Computed values

Compound, Symmetry, Theory, Result
SrPd2Ga2, I4/mmm, r2SCAN, unit cell volume 202.6 Å³; number of formula units Z 2
BaTaIr, P4/nmm, PET-MAD-S 1.6 (machine-learned potential), unit cell volume (6 atoms) 172.1 Å³
Cs4Ge(P2Se6)2, Pca21, LDA, unit cell volume 2445 Å³; number of atoms in the cell 84
cubic antiperovskite Sr3NSb, -, PBEsol, unit cell volume 136.0 Å³; number of formula units Z 1
alpha-strontium metasilicate, C2/c, "PET-OMATPES (a learned potential that was trained on r2SCAN), at its own relaxed structure and not DFT's", unit cell volume (60 atoms) 895.2 Å³
yttrium triamide, R3c, r2SCAN+D3, unit cell volume (hexagonal axes) 560.4 Å³; number of atoms in the cell 60
Mo3P5, P-6m2, r2SCAN, unit cell volume (8 atoms) 127.0 Å³
Hf2V4Al3C3, C2/c, r2SCAN, unit cell volume (Z = 4) 624.5 Å³; volume per atom 13.01 Å³
SnZn2O3, Cm, RPBE, unit cell volume 403.5 Å³; number of atoms in the cell 24
Sr6Mg2In, Fmmm, r2SCAN, unit cell volume 1524 Å³; number of formula units Z 4
LaPd2, Fd-3m, optPBE-vdW, unit cell volume 494.3 Å³; number of formula units Z 8
kotulskite (palladium monotelluride), P63/mmc, TPSS, unit cell volume 86.60 Å³; number of formula units Z 2; volume per atom 21.65 Å³